Calculated properties

compound; symmetry; theory; result
trigonal Cd2Zn6S5Se3; P3m1; Stillinger-Weber (force field); "volume of the unit cell 352.4 Å³; number of formula units Z 1"
rhombohedral CdInPSe; R3m; PET-OMAD-S (machine-learned potential); "cell volume V (hexagonal axes) 320.2 Å³; number of atoms in the cell 12; volume per atom 26.68 Å³"
CsPbAs; R3m; HSE06 hybrid DFT; "volume of the unit cell (hexagonal axes) 343.4 Å³; number of formula units Z 3; volume per atom 38.15 Å³"
rhombohedral potassium thallium iridium bromide (K2TlIrBr6); R-3; r2SCAN+rVV10; unit cell volume (hexagonal axes, 30 atoms) 962.4 Å³
ZrInSeS; R3m; DFT (PBEsol); conventional cell volume (hexagonal axes, 12 atoms) 271.5 Å³
orthorhombic Ag-Al compound AgAl5; Pmmm; MS-B86bl; "unit-cell volume (Z = 1) 99.35 Å³; volume per atom 16.56 Å³"
tetragonal MgK2ZnH2F4; I4/mmm; r2SCAN meta-GGA; unit cell volume (20 atoms) 260.2 Å³
cubic titanium platinum silicide (TiPtSi); F-43m; vdW-DF-cx; "volume of the conventional unit cell 202.3 Å³; number of formula units Z 4"
hexagonal InSH; P-6m2; HSE06 hybrid DFT; "unit cell volume 42.99 Å³; number of atoms in the cell 3; volume per atom 14.33 Å³"
orthorhombic Ga4PAsSb2; Pmm2; r2SCAN meta-GGA; "unit cell volume 199.8 Å³; number of formula units Z 1; volume per atom 24.98 Å³"
tetragonal copper mercury tin telluride (Cu2HgSnTe4); I-42m; SOGGA; "volume of the unit cell 465.8 Å³; number of atoms in the cell 16; volume per atom 29.11 Å³"
BeZn3SeTeS2; Pmm2; r2SCAN meta-GGA; volume of the conventional unit cell (8 atoms) 167.5 Å³
scheelite-type EuWO4; -; r2SCAN meta-GGA; "volume of the unit cell 339.6 Å³; number of atoms in the cell 24; volume per atom 14.15 Å³"
monoclinic Ta-Ti-Co-Al compound TaTiCo4Al10; C2/m; HSE06 hybrid DFT; "volume of the unit cell (Z = 2) 442.6 Å³; volume per atom 13.83 Å³"
monoclinic potassium thallium telluride (KTlTe3); C2/c; r2SCAN+rVV10; cell volume (Z = 4) 700.4 Å³
CaZnLaAg; P4mm; r2SCAN+SOC; "unit-cell volume 103.8 Å³; number of formula units Z 1"
trigonal GeSi3C4; P3m1; PET-OMat-S (machine-learned potential); unit cell volume (8 atoms) 87.19 Å³
rhombohedral lanthanum scandium oxide (LaScO3); R-3; optPBE-vdW; "conventional cell volume (hexagonal axes, Z = 6) 440.2 Å³; volume per atom 14.67 Å³"
tetragonal rubidium gallium oxide (RbGaO2); I-42d; N12; "cell volume (16 atoms) 258.7 Å³; volume per atom 16.17 Å³"
TaZn5; P-62m; N12; "volume of the conventional unit cell (Z = 1) 88.24 Å³; volume per atom 14.71 Å³"
orthorhombic Ba2Sn2AsP3; Fmm2; r2SCANh; "unit-cell volume (32 atoms) 864.0 Å³; volume per atom 27.00 Å³"
LaNi2Si2; P4/nmm; DFT (PBEsol); "volume of the conventional unit cell (10 atoms) 156.9 Å³; volume per atom 15.69 Å³"
tetragonal sodium copper oxide (NaCuO); I4/mmm; DFT (PBEsol); "unit cell volume 359.0 Å³; number of atoms in the cell 24"
tetragonal LaSbOTe2; P4/nmm; optB86b-vdW; "volume of the unit cell 279.8 Å³; number of atoms in the cell 10"